DFT-r2SCAN run on Au2Zn4Sn (P42/mnm) finished: cell volume V = 250.5 Å³, number of atoms in the cell = 14, volume per atom = 17.89 Å³
DFT-r2SCAN run on CsNa2FeAs2 (C2/m) finished: unit-cell volume = 672.5 Å³, number of atoms in the cell = 24
DFT-r2SCAN run on monoclinic GeP finished: cell volume = 547.4 Å³, number of atoms in the cell = 24, volume per atom = 22.81 Å³
DFT-r2SCAN run on Ni4As3P2 (P-6m2) finished: cell volume V (Z = 1) = 129.1 Å³, volume per atom = 14.34 Å³
r2SCAN+rVV10 run on Ba6As2PTe (P21/c) finished: cell volume V (20 atoms) = 834.6 Å³
PET-OMAD-S (machine-learned potential) run on Ag4Al3 (I4mm) finished: volume of the conventional unit cell = 227.4 Å³, number of formula units Z = 2
PET-MAD-S 1.6 (machine-learned potential) run on Ca3Hf3Cd2C2 (P-4m2) finished: unit cell volume (Z = 1) = 208.9 Å³
DFT-r2SCAN run on Ca2ZrO4 (Pbca) finished: cell volume V (28 atoms) = 389.2 Å³